Calculated properties

Formula; Space group; Functional; Result
orthorhombic BaSrGaGe; Amm2; DFT-r2SCAN; unit cell volume (Z = 2) 259.9 Å³
tetragonal TiZn3; P4/mmm; DFT-PBEsol; "unit cell volume 57.01 Å³; number of atoms in the cell 4; volume per atom 14.25 Å³"
LiNi16IrO18; Cm; r²SCAN+U; "unit cell volume 663.8 Å³; number of atoms in the cell 72; volume per atom 9.220 Å³"
orthorhombic Pb2ZnO5; Cmcm; DFT-HSE06; "volume of the conventional unit cell 462.4 Å³; number of formula units Z 4"
cubic RbCu3HfSe4; P-43m; MACE-MPA-0 (machine-learned potential); conventional cell volume (9 atoms) 252.9 Å³
cubic Au3TaTe4; P-43m; r²SCAN+rVV10; unit cell volume (8 atoms) 240.6 Å³
tetragonal Mg5CdBi4; P-4m2; DFT-r2SCAN; "cell volume V 316.6 Å³; number of formula units Z 1"
ScNbPSe2; R3m; PBE+D3(BJ); unit cell volume (hexagonal axes, 15 atoms) 296.7 Å³